Simulation summary

compound  symmetry  system  functional  result
Al2Te4O11  P21/c  -  r²SCAN, harmonic  minimum optical phonon frequency at q = 0 (r2SCAN, imaginary given as negative) -38 1/cm; frequency of the top phonon branch at Γ at the r2SCAN level, ignoring LO-TO splitting 842 1/cm; r2SCAN frequency of the softest cell-doubling mode (imaginary shown as negative) -39 1/cm; softest unstable phonon frequency calculated with the r2SCAN functional (negative, or 0 if there is none) -39 1/cm; highest r2SCAN phonon frequency 860 1/cm
C10H8Cl2Fe  C2/c  -  r²SCAN+rVV10  principal component of the electric field gradient at the iron site 12.0 ×10²¹ V/m²; EFG asymmetry (Fe) 0.03; principal component of the electric field gradient at the chlorine site 35.4 ×10²¹ V/m²; EFG asymmetry (Cl) 0.04; Cl NQCC (absolute value) 69.9 MHz; highest Cl NQR frequency 34.9 MHz
thorium tetrachloride  I41/a  -  r²SCAN+rVV10  Cl NQCC (absolute value) 11.1 MHz; highest Cl NQR frequency 6.34 MHz
α-copper(II) orthovanadate (011) surface  -  top layer Cu, then O  r²SCAN  μ_loc (topmost Cu atoms) 0.55 μ_B
KPaV2O8  P-3m1  -  r²SCAN  conduction-band density-of-states effective mass 4.1 mₑ; CB effective density of states at 300 K 2.1e+20 cm^-3; energy difference between the first and second conduction bands 0.00 eV; effective hole mass 2.5 mₑ; hole DOS mass m_dh 8.0 mₑ; effective valence band density of states (300 K) 5.7e+20 cm^-3
cubic LiCl (100)/cubic AlAs (100) interface  -  -  r²SCAN+rVV10  W_sep 0.362 J/m2; shortest distance across the interface 2.34 Å; interfacial dipole -2.38 eV
Rb2NaCeAt6  Fm-3m  -  r²SCAN+rVV10  formation energy from the elements -1.35 eV per atom
Cm6ZrO12  R-3  -  HSE  calculated spin-resolved band gap (one channel) 5.59 eV
Cs2NbF6  C2/m  -  HSE  calculated E_g^dir 2.33 eV
Ni5PdCu6  Immm  -  r²SCAN  largest sphere-integrated spin magnetic moment 0.49 μ_B
double perovskite LiLa2TaO6  -  at 300 K  r²SCAN  third- to second-order force ratio F_3/F_2 in percent at classical thermal displacements 15; % of heat-carrying phonon scattering from 4ph processes 8; percentage contribution of tunneling to thermal conductivity 23
BaV2O6·H2O  P212121  -  PBE, Reuss's bound, as under hydrostatic pressure  bulk elastic modulus 20 GPa